At the r2SCAN+rVV10 level, BaLaI4 (C2/c) shows a unscreened plasma energy of free electrons of 1.53 eV, a least unscreened plasma energy over polarisations of 0.08 eV, a lowest plasmon of 1.02 eV, an interband onset of 0.35 eV, a width of clear window above plasmon of 0.12 eV and a sunlight absorbed by an opaque piece of 82 %.
At the r2SCAN+rVV10 level, Br2 F1 Ga1 (Pnna) shows a mean Bader charge (Ga) of 1.68 e, a mean Bader charge (Br) of -0.46 e and a mean Bader charge (F) of -0.76 e.
According to r2SCAN+rVV10, Cl12 Li2 Sn5 (C2/m) has a formation energy of -1.36 eV/atom.
According to r2SCAN+rVV10, amorphous Si51C28N15H6 at 2.191 g/cm³ (remark: a learned potential made the glass) has a Cahill-Pohl minimum thermal conductivity at 300 K of 1.3 W/(m K), a Cahill-Pohl minimum thermal conductivity at high temperature of 1.7 W/(m K), a longitudinal speed of sound of 8.02 km/s and a transverse speed of sound of 5.19 km/s.
According to r2SCAN, Zr8C5N3 (R-3m) has a permittivity at 633 nm (ε1) of 2.7 and a permittivity at 633 nm (ε2) of 4.3.
At the r2SCAN with HSE06 band edges level, substitutional Si on the Al site (Si_Al) in Ag2 Al2 S1 Se3 (C2) shows a unpaired electrons (charge +1) of 0.00, a unpaired electrons (charge 0) of 1 and a unpaired electrons (charge -1) of 0.00.
At the r2SCAN+D3(BJ) level, a two-dimensional structure of In2Te5(II) (2 layers) (remark: doubtful: the cells may differ in a second way, such as a distortion that only some of them made, so their differences needn't come from the stated change) shows a cleavage energy of 0.31 J/m2.
At the r2SCAN level, the (001) surface of Ca2CoRhSn4 (Amm2) (ending in Ca over 2 Sn and Co) shows a work function of 2.92 eV.